We ran a learned potential, harmonic, at constant volume, without any electrons' part, on a structure that the potential relaxed and DFT didn't on monoclinic Ag<sub>2</sub>HgGeSeS<sub>3</sub> (Cm, monoclinic) and found that its harmonic heat capacity at 298 K by a learned potential is 184.8 J/(mol K). When rhombohedral SrBON (R-3c, rhombohedral) is calculated with a learned potential, harmonic, at constant volume, without any electrons' part, on a structure that the potential relaxed and DFT didn't, the harmonic heat capacity at 298 K by a learned potential is 62.8 J/(mol K). When tetragonal FeCoAu<sub>2</sub> (P4mm, tetragonal) is calculated with PET-OMat, harmonic, at constant volume, on a structure that the potential relaxed and DFT didn't, the harmonic heat capacity at 298 K by a learned potential is 95.2 J/(mol K). We ran PET-OMat, harmonic, at constant volume, on a structure that the potential relaxed and DFT didn't on CuCoB2O5 (C2/c) and found that its harmonic heat capacity at 298 K by a learned potential is 142.2 J/(mol K). We ran a learned potential, harmonic, at constant volume, without any electrons' part, on a structure that the potential relaxed and DFT didn't on Bi2O3 (P21/c) and found that its harmonic heat capacity at 298 K by a learned potential is 108.0 J/(mol K). Experimentally, Bi2O3 (monoclinic, P21/c) has a heat capacity of 113.5 J/(mol K) (298 K). When CuGaO2 (Pna21) is calculated with a learned potential, harmonic, at constant volume, without any electrons' part, on a structure that the potential relaxed and DFT didn't, the harmonic heat capacity at 298 K by a learned potential is 78.4 J/(mol K). When TiWO5 (P4/n) is calculated with a learned potential, harmonic, at constant volume, without any electrons' part, on a structure that the potential relaxed and DFT didn't, the harmonic heat capacity at 298 K by a learned potential is 128.1 J/(mol K). We ran a learned potential, harmonic, at constant volume, on a structure that the potential relaxed and DFT didn't on yuanjiangite (AuSn) (element: Au) and found that its harmonic heat capacity at 298 K by a learned potential is 48.8 J/(mol K). As measured, it has a heat capacity of 49.41 J/(mol K) (298 K). When FeSb3C8N8H20F24 (P1) is calculated with a learned potential, harmonic, at constant volume, without any electrons' part, on a structure that the potential relaxed and DFT didn't, the harmonic heat capacity at 298 K by a learned potential is 890 J/(mol K). When monoclinic K<sub>2</sub>TeS<sub>3</sub> (potassium thiotellurite) (P2<sub>1</sub>/c, monoclinic) is calculated with a learned potential, harmonic, at constant volume, without any electrons' part, on a structure that the potential relaxed and DFT didn't, the harmonic heat capacity at 298 K by a learned potential is 139.8 J/(mol K). We ran a learned potential, harmonic, at constant volume, on a structure that the potential relaxed and DFT didn't on tetragonal MnMoO<sub>4</sub> (manganese molybdate) (I4<sub>1</sub>/a, tetragonal) and found that its harmonic heat capacity at 298 K by a learned potential is 113.4 J/(mol K). Experimentally, MnMoO4 (C2/m) has a heat capacity of 124.1 J/(mol K) (298 K). When orthorhombic Sc<sub>2</sub>ZrO<sub>5</sub> (Cmcm, orthorhombic) is calculated with PET-MAD, harmonic, at constant volume, on a structure that the potential relaxed and DFT didn't, the harmonic heat capacity at 298 K by a learned potential is 152.0 J/(mol K).